First-principles data

InB₅N₆ (space group #38) was studied in GFN1-xTB (tight binding) (remark: doubtful: it relaxed to a cell whose proportions differ from the given one's by over 8%), where its unit cell volume equals 330.6 Å³ and its number of atoms in the cell equals 24. Rb₂BaThTe₄ (space group #10) was studied in PBEsol, where its cell volume (8 atoms) equals 330.8 Å³.